Calculated properties

Q: What does r²SCAN+rVV10 give for KHg2(SO3)Cl3 (space group Cmc2_1, no. 36)?
A: The electron effective mass is 1.40 m_0.

Q: What does r²SCAN+U give for manganese metastannate (MnSnO3) (space group R-3c, no. 167)?
A: The electron effective mass is 0.28 m_0.

Q: What does r²SCAN+rVV10 give for C30H8F10N4 (space group P-1, no. 2)?
A: The electron effective mass is 4.30 m_0.

Task: estimate the r2SCAN meta-GGA result for K2Li(NH2)3 (space group P42/m).
Answer: electron effective mass 0.54 m_0

Q: What does r2SCAN meta-GGA give for MgZn2MnS4 (space group I-42m)?
A: The electron effective mass is 0.37 m_0.

Task: estimate the r²SCAN+D3(BJ) result for GaAlSe3 (space group Cmc2_1, no. 36) ([001] axis strained uniaxially by +2%).
Answer: electron effective mass 0.20 m_0

Task: estimate the r²SCAN+rVV10 result for cesium monoantimonide (CsSb) (space group P2_12_12_1, no. 19).
Answer: electron effective mass 0.49 m_0

Task: estimate the r²SCAN+U result for quadruple perovskite SmCu3Fe4O12.
Answer: electron effective mass 14.00 m_0

Task: estimate the r²SCAN+U+rVV10 result for Ti2IBr3 (space group Pmn21).
Answer: electron effective mass 5.50 m_0

Task: estimate the r²SCAN+rVV10 result for CsRbGeOS2 (space group C2/m, no. 12).
Answer: electron effective mass 0.44 m_0

Q: What does r²SCAN+U give for manganic sulfate (Mn2(SO4)3) (space group C2/c, no. 15)?
A: The electron effective mass is 1.80 m_0.

Task: estimate the BLYP result for Pb5S2SeTe2 (space group I4mm, no. 107) (under biaxial strain of +1.6% in the (110) plane).
Answer: electron effective mass 1.49 m_0

Task: estimate the r2SCAN meta-GGA result for SrSn(AsO4)2 (space group P-3, no. 147).
Answer: electron effective mass 0.45 m_0

Q: What does r2SCAN meta-GGA give for Al5P2Sb3 (space group R3m)?
A: The electron effective mass is 0.18 m_0.

Q: What does r²SCAN+rVV10 give for HfI2Br2 (space group P2/c, no. 13)?
A: The electron effective mass is 3.10 m_0.

Q: What does DFT (PBEsol) give for K4Ca4AsP3 (space group I4mm, no. 107)?
A: The electron effective mass is 0.28 m_0.

Q: What does r2SCAN meta-GGA give for CaZrV2O8 (space group I-4m2, no. 119)?
A: The electron effective mass is 1.00 m_0.

Task: estimate the HISS result for LaPtAsO6 (space group P312).
Answer: electron effective mass 2.90 m_0

Q: What does HSE06 hybrid DFT give for Ru2CrSn (space group Fm-3m)?
A: The electron effective mass is 1.40 m_0.

Q: What does r2SCAN meta-GGA give for ZnCd3As4O14 (space group C2, no. 5)?
A: The electron effective mass is 0.31 m_0.

Task: estimate the DFT (PBEsol) result for Y2In2GaN5 (space group R-3m, no. 166).
Answer: electron effective mass 0.15 m_0

Q: What does TASK give for SnZnSSe (space group P3m1, no. 156) (under biaxial strain of +1% in the (0001) plane)?
A: The electron effective mass is 0.58 m_0.

Q: What does r²SCAN+rVV10 give for FrCuAu2S2 (space group C2/m, no. 12)?
A: The electron effective mass is 0.34 m_0.

Task: estimate the vdW-DF2 result for Si2HCl5 (space group P2_1/c, no. 14) (at p = 1.5 GPa) (remark: doubtful).
Answer: electron effective mass 2.34 m_0

Q: What does r2SCAN meta-GGA give for BeMnSe2 (space group I-42d, no. 122)?
A: The electron effective mass is 4.10 m_0.

Q: What does WC give for SrCaMo2O8 (space group I-4)?
A: The electron effective mass is 2.55 m_0.

Q: What does r2SCAN meta-GGA give for Li5NIBr (space group Imm2, no. 44)?
A: The electron effective mass is 0.37 m_0.

Task: estimate the DFT (PBEsol) result for RbCdIrH6 (space group F-43m, no. 216).
Answer: electron effective mass 0.89 m_0

Q: What does r2SCAN meta-GGA give for RbZn4(BO3)3 (space group P2/c, no. 13)?
A: The electron effective mass is 0.48 m_0.

Q: What does r²SCAN+rVV10 give for SrCdGeSe4 (space group Ama2, no. 40)?
A: The electron effective mass is 0.47 m_0.

Task: estimate the TPSS result for Sr2BiTaO6 (space group Fm-3m, no. 225) (constrained to the Ba2BiTaO6 lattice).
Answer: electron effective mass 0.55 m_0

Task: estimate the vdW-DF-C09 result for Rb2AuBr7 (space group I4/mmm).
Answer: electron effective mass 0.37 m_0